| Formula | Space group | Case | Theory | Result | lab value |
|---|---|---|---|---|---|
| AgCd₂AlSe₄ | I4̄2m | - | r²SCAN+rVV10 | density 5.33 g/cm³; energy above the lowest-energy combination of other phases -1 meV/atom; cohesion energy 3.27 eV atom⁻¹ | - |
| LuHfPt₂Pb | P4₂/mnm | - | DFT (r2SCAN) | density 15.52 g/cm³; energy above the lowest-energy combination of other phases 39 meV/atom; cohesion energy 5.98 eV atom⁻¹; N(EF) 0.41 per eV per atom | - |
| VTaO₄ | I4̄m2 | - | DFT (PBEsol) | density 6.784 g/cm³; avg. NN distance rNN 1.975 Å; unit-cell parameter a 3.873 Å; lattice parameter c 9.657 Å; mean distance d_avg of the 4 nearest atoms from the V site 1.981 Å | - |
| BaCoFe6O11 | R-3m | - | r²SCAN+U | density 5.37 g/cm³; energy above the lowest-energy combination of other phases 29 meV/atom | density 5.35 g/cm³ (Y-type hexagonal ferrite, X-ray density) |
| CaFe₂Se₄ | P4/nbm | - | DFT (r2SCAN) | density 4.53 g/cm³; cohesion energy 3.98 eV atom⁻¹ | - |
| Cd₃SSeTe | Cm | Cm configuration, 57% heteroatomic pairs | DFT (PBEsol) | density 5.525 g/cm³; avg. NN distance rNN 2.603 Å; unit-cell parameter a 7.502 Å; b-axis lattice constant 13.03 Å; lattice parameter c 7.506 Å; β (conventional cell) 109.3 ° | - |
| K₃OBr | Pm3̄m | - | r²SCAN+rVV10 | density 2.59 g/cm³; energy above the lowest-energy combination of other phases 3 meV/atom; cohesion energy 2.94 eV atom⁻¹ | - |
| CsMnTe₂ | I4̄m2 | - | DFT (r2SCAN) | density 4.84 g/cm³; energy above the lowest-energy combination of other phases 155 meV/atom; cohesion energy 2.88 eV atom⁻¹; N(EF) 0.40 per eV per atom | - |